## AgCu2PS4 [Pmn21], N on S's site, site 2a at 0 0.13 0.59
r²SCAN with HSE06 band edges results
remark: further charges may be stable
no. of unpaired e⁻ (charge 0): 1
no. of unpaired e⁻ (charge -1): 0.00

## orthorhombic Ba<sub>2</sub>SiO<sub>4</sub> [Pnma], Cl<sub>O</sub> center, site 4c at 0.19 0.25 0.43
DFT-HSE06 results
remark: further charges may be stable
(-/+) transition level above the valence band: 4.92 eV
(-/+) transition level below the conduction band: 1.51 eV

## RuAgP [F-43m]
PET-OMat-S (machine-learned potential) results
remark: without LO-TO splitting
maximum zone-center phonon frequency (no LO-TO splitting): 276 cm^-1

## rock-salt SrSe [Fm-3m], at 600 K
r²SCAN+rVV10 results
50% thermal conductivity accumulation frequency: 79 cm^-1
90% thermal conductivity accumulation frequency: 128 cm^-1

## Mg<sub>2</sub>SnN [R-3m]
DFT-r2SCAN results
interband ε<sub>2</sub> at 3 eV: 5.6
interband ε<sub>2</sub> at 5 eV: 6.0

## ZrSnS2Te2 [Pm], sheet, 5 layers
rVV10 results
D(E) averaged from about 0.2 eV below to about 0.2 eV above E<sub>F</sub>: 0.298 states/eV per atom

## KBa11Ti9V3N24 [Cmm2]
DFT-r2SCAN results
crystallographic density D<sub>x</sub>: 5.44 g/cm3
cohesive energy E<sub>c</sub>: 5.46 eV per atom

## ordered Cs<sub>0.5</sub>Rb<sub>1.5</sub>AgSb [Pm]
r²SCAN+rVV10 results
Sb 5s orbital occupancy per atom: 1.7
normalized first moment of the occupied Sb 5s projected density of states about the VBM: -8.03 eV
Sb 5p orbital occupancy per atom: 4.5
normalized first moment of the occupied Sb 5p projected density of states about the VBM: -0.81 eV